InO₆Sr₂Ta (I4/m) was studied in r²SCAN, where its mass per unit volume equals 7.01 g/cm3, its energy above the convex hull of competing phases equals 7 meV atom⁻¹ and its atomisation energy per atom equals 6.07 eV per atom.
Within PBE, F₁₂K₄Mn₃ (Cmmm) is found to have a mass per unit volume of 3.05 g/cm3 and an atomisation energy per atom of 4.18 eV per atom.
Within PBE, BaCr₂Se₄Sr (Pmmn) is found to have a mass per unit volume of 4.88 g/cm3, an energy above the convex hull of competing phases of 99 meV atom⁻¹ and an atomisation energy per atom of 3.94 eV per atom.
Ba₄O₉Ta₂ (P3̄m1) was studied in r²SCAN, where its mass per unit volume equals 6.94 g/cm3 and its atomisation energy per atom equals 6.52 eV per atom.
KNaTi2O5 (Cm) was studied in r2SCAN+rVV10, where its mass per unit volume equals 3.02 g/cm3, its energy above the convex hull of competing phases equals 55 meV atom⁻¹ and its atomisation energy per atom equals 5.81 eV per atom.
Within r2SCAN+D3, F₆OS₂Se (P1) is found to have a mass per unit volume of 2.56 g/cm3.
Within r2SCAN+rVV10, Cs2NaIrF6 (R-3m) is found to have a mass per unit volume of 5.82 g/cm3, an energy above the convex hull of competing phases of 8 meV atom⁻¹ and an atomisation energy per atom of 4.14 eV per atom.
Within r2SCAN+rVV10, 2H-molybdenum ditelluride is found to have a mass per unit volume of 7.57 g/cm3, an energy above the convex hull of competing phases of -79 meV atom⁻¹ and an atomisation energy per atom of 3.98 eV per atom. Experimentally, it has a density of 7.7 g/cm³ (hexagonal, 298 K) and a cohesive energy of 4.05 eV per atom (heats of formation).